Simulation summary

At the r2SCAN level, YPt8 in I4/mmm shows a cell volume (18 atoms) of 290.5 Å³.

At the r²SCAN+rVV10 level, BiVO2(SeO3)2 in P2_1/c shows a cell volume of 1299 Å³ and a number of formula units Z of 8.

According to PBEsol, Cu2GaMnSe4 in C2 has a cell volume (16 atoms) of 341.2 Å³.

According to PBEsol, Mg2SiTe4 in I-42m has a cell volume (Z = 2) of 469.4 Å³ and a volume per atom of 33.53 Å³.

At the PBEsol level, Sn2Pb3Se5S in C2/m shows a cell volume of 622.2 Å³ and a number of formula units Z of 2.

At the SevenNet-l3i5 (machine-learned potential) level, TaNiCu4 in F-43m shows a cell volume (Z = 4) of 300.1 Å³.

At the PBEsol level, zinc-blende ZnSe in F-43m shows a cell volume (8 atoms) of 178.4 Å³.

At the r²SCAN+rVV10 level, CsCl in P-6m2 shows a cell volume of 745.7 Å³, a number of formula units Z of 9 and a volume per atom of 41.43 Å³.

At the PET-MAD-S 1.6+D3(BJ) (machine-learned potential) level, ZnPS3 in C2/m shows a cell volume (Z = 4) of 392.6 Å³.

At the PET-OMAD-S (machine-learned potential) level, Hf3TiC2N2 in P4mm shows a cell volume of 90.90 Å³ and a number of formula units Z of 1.

At the PBEsol level, AuAsP2O7 in C2 shows a cell volume (Z = 2) of 280.2 Å³ and a volume per atom of 12.73 Å³.

According to r²SCAN+SOC, YAu2Ga2 in I4/mmm has a cell volume of 195.7 Å³, a number of atoms in the cell of 10 and a volume per atom of 19.57 Å³.

At the r²SCAN+rVV10 level, wurtz-stannite Ag2CdSiS4 shows a cell volume of 350.1 Å³ and a number of formula units Z of 2.

At the PBEsol level, LaTaSbO in P4/nmm shows a cell volume of 166.0 Å³ and a number of formula units Z of 2.

At the PBEsol level, fcc Zr shows a cell volume of 89.01 Å³ and a number of atoms in the cell of 4.

At the GFN1-xTB (tight binding) level, In5AlP6 in P3m1 shows a cell volume (12 atoms) of 308.3 Å³.